At the r2SCAN+rVV10 with HSE06 band edges level, WTe2 on SnS (remark: this method failed a lab check: barrier for holes) shows a hole barrier from the lower sheet into the upper of -0.306 eV.
According to r2SCAN+rVV10, As$_2$BaZr (R3m, #160) has an interband ε2 (0.5 eV) of 2.9, an interband ε2 (0.75 eV) of 5.8, an interband ε2 (1 eV) of 15, an interband ε2 (1.25 eV) of 18, an interband ε2 (1.5 eV) of 16 and an interband ε2 (2 eV) of 8.3.
At the r2SCAN+rVV10 level, CeP$_2$S$_6$ (P4$_2$/m, #84) shows an energy above hull of 21 meV/atom, a cohesive energy of 4.22 eV/atom and a density of 2.87 g/cm³.
According to r2SCAN+U, Mn$_2$O$_{24}$P$_6$SbV$_3$ (P1, #1) has a sizes of spin moments (with spin-orbit coupling, Mn) of 4.31 μB, a sizes of spin moments (with spin-orbit coupling, V) of 1.51 μB and a net spin moment (with spin-orbit coupling) of 2.00 μB per formula unit.
According to r2SCAN shifted to the HSE06 gap, B$_4$Ba$_5$O$_{14}$Te (P4/mnc, #128) has an onset of direct absorption at 1 per μm of 5.03 eV, a computed onset above band gap of 0.37 eV, an onset of direct absorption at 10 per μm of 5.91 eV, a direct absorption at 589 nm of 0.00 per μm and an efficiency of an ideal solar cell 0.5 μm thick by direct absorption of 0.0 %.
According to r2SCAN, Sr4NiSn8 (Pmm2) has a plasma frequency of 3.35 eV, a rms Fermi velocity of 4.90 ×10⁵ m/s, a resistivity times mean free path of 23.3 ×10⁻¹⁶ Ω m², a lowest plasma frequency of 1.21 eV, a highest plasma frequency of 4.26 eV and a resistivity times mean free path along best axis of 14.7 ×10⁻¹⁶ Ω m².
At the r2SCAN with HSE06 band edges level, Pb on Bi's site in BiScO3 (R3c) shows a transition level above valence band (+1/-1) of 1.22 eV and a transition level below conduction band (+1/-1) of 3.07 eV.
At the HSE06 level, BrHgIn (P4/nmm, #129) shows a computed band gap with spin-orbit coupling of 0.00 eV.
At the r2SCAN level, ordered Rb$_{0.375}$K$_{0.625}$H (R-3m, #166) shows an electron mass (in the ab plane) of 0.54 m_e and an electron mass (along c) of 0.58 m_e.
According to HSE06 + SOC, free holes in B1 barium sulphide has a highest power factor over relaxation time (300 K) of 36 ×10¹⁰ W/(m K² s), a highest power factor over relaxation time (600 K) of 92 ×10¹⁰ W/(m K² s) and a highest power factor over relaxation time (900 K) of 140 ×10¹⁰ W/(m K² s).
According to r2SCAN, Ag$_2$CdF$_6$Tl$_2$ (C2/m, #12) has a nearest neighbours (Ag–F) of 2.14 Å, a nearest neighbours (Cd–F) of 2.19 Å and a nearest neighbours (Tl–F) of 2.57 Å.
At the r2SCAN+U level, FeO$_6$SrTe (C2, #5) shows an elastic constant (C44) of 41.6 GPa, an elastic constant (C55) of 42.0 GPa, an elastic constant (C66) of 48.0 GPa, an elastic constant (C15) of 14.8 GPa, an elastic constant (C25) of -21.3 GPa and an elastic constant (C35) of -1.9 GPa.
According to r2SCAN, CsO$_2$Tm (R-3m, #166) (remark: 4f levels left out) has a computed least direct gap of 3.22 eV.
According to PET-OMat-S (machine-learned potential), Pt$_2$RuZn (I-4m2, #119) has a lowest optical phonon at the zone centre (negative if imaginary) of 124.6 cm⁻¹.
According to r2SCAN, GaMg$_3$ (Pm-3m, #221) has a volume of 20.1 Å³ per atom.
At the r2SCAN level, Cu$_4$GeSb$_3$Sr$_2$ (P-4m2, #115) shows an electrons per atom (filled shells, Cu 3d) of 9.8, a band centre from the Fermi level (filled shells, Cu 3d) of -3.15 eV, an electrons per atom (filled shells, Ge 4s) of 1.8, a band centre from the Fermi level (filled shells, Ge 4s) of -7.98 eV, an electrons per atom (filled shells, Ge 4p) of 3.1 and a band centre from the Fermi level (filled shells, Ge 4p) of -3.02 eV.